We ran LAK on TaNbC2 (space group C2/m) and found that its calculated E_gap is 0.00 eV. When electrons in SrAgScTe3 (space group P21/m) is calculated with r2SCAN + SOC (remark: The undoped crystal's own electrons and holes change the coefficient by 10 μV/K or more up to 10¹⁸ per cm³ at 600 K and up to 10¹⁹ at 900 K, and the second set's often at heavier doping and lower temperature too. Those values hang on the gap, and on giving electrons and holes the same relaxation time. r2SCAN usually makes a gap too narrow. HSE06 gives these bands a gap of 0.81 eV), the S at carrier concentration 1e+18 cm⁻³ and T = 600 K is -339 μV/K, the S at carrier concentration 1e+19 cm⁻³ and T = 600 K is -336 μV/K, the S at carrier concentration 1e+20 cm⁻³ and T = 600 K is -153 μV/K and the S at carrier concentration 1e+21 cm⁻³ and T = 600 K is -40 μV/K. When HfCu₄ZnAl₂ (space group #123) is calculated with HSE06, the lowest zone-centre optic mode frequency (negative when imaginary) is 72.71 cm⁻¹. We ran r2SCAN with HSE06 band edges on an Auᵢ center in Au₃ScO₆ (space group #2) (remark: further charges may be stable) and found that its ZPL of the conduction-band-to-defect transition (initial charge state +1) is 1.51 eV, its reorganisation energy λ for electron capture by a centre of charge +1 is 0.89 eV, its luminescence peak if a centre of charge +1 captures an electron radiatively is 0.61 eV and its full width at half maximum of the emission band at room temperature for electron capture at charge +1 is 0.52 eV. We ran r2SCAN on a random solid solution of CrₓTi₁₋ₓB₂ (x = 0.25) (space group #191) and found that its mixing energy per atom (ΔE_mix) is 24.7 meV per atom, its interaction parameter of mixing Ω_mix is 0.395 eV per shared site, its mass density is 4.68 g/cc and its volume expansion relative to Vegard's rule is 0.0 %. We ran r2SCAN on TiFeRu₂ (space group #225) and found that its largest local moment is 3.32 μ_B, its saturation magnetisation μ_0M_s is 0.87 T, its magnitude of the spin polarisation of the Fermi-level density of states is 77 % and its lowest energy among non-FM spin configurations, referenced to FM is 11 meV per magnetic atom. When LaNb₃O₉ (space group #5) is calculated with r2SCAN, the minimum Nb–O interatomic distance is 1.86 Å and the minimum La–O interatomic distance is 2.58 Å. When Cs3Pb2PaTe6 (space group C2/m) is calculated with r2SCAN+rVV10, the n(Pa 5f) per atom summed over filled states is 1.7, the VBM-referenced center of mass of the occupied Pa 5f partial DOS is -0.69 eV, the n(Te 5s) per atom summed over filled states is 1.7, the VBM-referenced center of mass of the occupied Te 5s partial DOS is -9.99 eV, the n(Te 5p) per atom summed over filled states is 4.6 and the VBM-referenced center of mass of the occupied Te 5p partial DOS is -1.36 eV.